Computed values

1. monoclinic As2Te3 (001)/orthorhombic V2MoO8 (010) junction: r2SCAN+rVV10 shortest distance across 1.79 Å
2. WHfS2Te2 [P-3m1], in the WMoS2Te2 lattice: LDA calculated band gap 0.00 eV
3. TiTa3S6 [P6322]: r²SCAN site moments (Ti) 0.81 μB
4. MgCr2O6 [Amm2]: r2SCAN+U mean on site force constant (Mg) 168 N/m, mean on site force constant (Cr) 756 N/m, mean on site force constant (O) 276 N/m
5. RbLaV2O6 [Fm-3m]: r²SCAN density of states within about 0.2 eV of the Fermi level 0.339 states/eV per atom
6. xenotime yttrium phosphate, S_O center, defect formation energy minimized over growth conditions: r2SCAN with HSE06 band edges (remark: further charges may be stable) formation energy with Fermi level at valence band top (charge +4) -1.14 eV, formation energy with Fermi level at valence band top (charge +3) -0.89 eV, formation energy with Fermi level at valence band top (charge +2) -1.16 eV, formation energy with Fermi level at valence band top (charge +1) 0.38 eV, formation energy with Fermi level at valence band top (charge 0) 1.91 eV, formation energy with Fermi level at valence band top (charge -1) 9.00 eV
7. GdRhSi [Pnma], (001) surface, ending in half a plane of Si over half a plane of Rh, half a plane of Rh, half a plane of Si and Gd: r²SCAN surface energy 1.61 J/m²
8. Na3LiHf2O6 [C2/m]: r²SCAN mean Bader basin volume (Na) 7.9 Å³, mean Bader basin volume (Li) 3.3 Å³, mean Bader basin volume (Hf) 9.9 Å³, mean Bader basin volume (O) 15.6 Å³
9. In2GaAlAs4 [Cm]: r²SCAN calculated band gap 0.69 eV
10. Ti2Sn [P63/mmc], Pb_Ti center (11-fold site), 1 in every 24 substituted: HSE density of states within about 0.4 eV of the Fermi level 0.517 states/eV per atom
11. MnIr1−xRhx (x = 0.25) [P4/mmm], statistically disordered mixed crystal: r²SCAN mean nearest neighbour distances (Mn–Ir) 2.65 Å, mean nearest neighbour distances (Mn–Rh) 2.65 Å, mean nearest neighbour distances (Ir–Ir) 2.74 Å, mean nearest neighbour distances (Ir–Rh) 2.75 Å, mean nearest neighbour distances (Rh–Rh) 2.76 Å
12. NiCrO4·H2O [C2/c]: r2SCAN+U electrons per atom (filled shells, H 1s) 0.3, band centre from the valence band top (filled shells, H 1s) -7.63 eV
13. C, Zn migration by the interstitial mechanism, diamond-cubic, charge 0: RPA+ on HSE06's orbitals (remark: At the lowest form the closed shell isn't the lowest electronic state; In r2SCAN, at the lowest form, the triplet lies only -0.04 eV from the closed shell before it relaxes, and no path was calculated in it) migration barrier (along [1 0 -1]) 1.64 eV
14. osmium [P63/mmc]: Meep, on r2SCAN wire-grid extinction ratio at 248 nm 33.5 dB, wire-grid transmittance at 248 nm 60 %
15. Na2Cr2PuS6 [C2/m]: r²SCAN sizes of spin moments (with spin-orbit coupling, Cr) 2.77 μB, sizes of spin moments (with spin-orbit coupling, Pu) 3.95 μB, net spin moment (with spin-orbit coupling) 9.84 μB per formula unit
16. GaV4S8 [F-43m]: r2SCAN + spin-orbit coupling orbital moments (spins along a, V) -0.012 μB
17. BaZn(BO3)F [P-6], Al on Zn's site: HSE transition level above valence band (+1/-1) 5.01 eV, transition level below conduction band (+1/-1) 0.46 eV
18. monoclinic AlNbO4 [C2/m], N on O's site, site 4i at 0.27 0 0.17: r2SCAN with HSE06 band edges transition level below conduction band (+3/+2) 4.28 eV, transition level above valence band (+2/+1) 1.30 eV, transition level below conduction band (+2/+1) 3.37 eV, transition level above valence band (+1/-1) 1.76 eV, transition level below conduction band (+1/-1) 2.91 eV
19. thorium hexaboride [Pm-3m]: r²SCAN mean Bader basin volume (Th) 20.3 Å³, mean Bader basin volume (B) 8.2 Å³
20. LaFe2SiP [I4mm]: r²SCAN states at the Fermi level 0.37 per eV per atom
21. MnZrSe3 [P21/m]: r2SCAN+rVV10 rms displacement at 298 K (Mn, a) 0.115 Å, rms displacement at 298 K (Mn, b) 0.127 Å, rms displacement at 298 K (Mn, c) 0.116 Å, rms displacement at 298 K (Zr, a) 0.110 Å, rms displacement at 298 K (Zr, b) 0.091 Å, rms displacement at 298 K (Zr, c) 0.096 Å
22. Zr8Sn [I4/mmm], (110) face, terminated by Zr2Sn over 3 Zr and, on the other side, terminated by 3 Zr over 3 Zr: r²SCAN mean surface energy 1.52 J/m², mean tensile surface stress averaged over directions 1.7 N/m
23. CrAlF6 [Fm-3m]: r²SCAN largest spin moment on one atom 2.824 μB
24. CaAl11 [I41/amd]: r²SCAN elastic constant (C11) 105 GPa, elastic constant (C12) 69.2 GPa, elastic constant (C13) 55.2 GPa, elastic constant (C33) 106 GPa, elastic constant (C44) 23.0 GPa, elastic constant (C66) 23.2 GPa
25. YCuS2 [Pnma]: r2SCAN + spin-orbit coupling undoped Seebeck coefficient (900 K) -425 μV/K
26. Rb2Cu2MnCl6 [C2/m]: r2SCAN+U+rVV10 energy above hull 42 meV/atom, density 3.41 g/cm³
27. CoMn2O6 [C2/m]: r2SCAN+U+rVV10 mean electron effective mass 1.10 electron masses
28. Mg2NF [I41/amd], N on F's site: DD-RSH-CAM transition level above valence band (+1/0) 0.90 eV, transition level below conduction band (+1/0) 3.98 eV, transition level above valence band (0/-1) 1.78 eV, transition level below conduction band (0/-1) 3.10 eV, transition level above valence band (-1/-2) 2.89 eV, transition level below conduction band (-1/-2) 2.00 eV
29. pentatungsten trisilicide [I4/mcm]: OFR2 density of states within about 0.4 eV of the Fermi level 0.567 states/eV per atom
30. Ti6CN [P-31c]: r²SCAN vibrational free energy (50 K) 57 meV/atom, vibrational free energy (100 K) 55 meV/atom, vibrational free energy (200 K) 45 meV/atom, vibrational free energy (298 K) 27 meV/atom, vibrational free energy (600 K) -67 meV/atom, vibrational free energy (1000 K) -248 meV/atom
31. BaMg4 [I4/mmm]: r²SCAN permittivity at 633 nm (ε1) -16, permittivity at 633 nm (ε2) 16
32. Co4InO8 [C2/m]: r2SCAN+U shear modulus 77.4 GPa, Young's modulus 196 GPa, Poisson ratio 0.27, density 5.71 g/cm³, hydrostatic bulk modulus 133 GPa, universal anisotropy index 1.2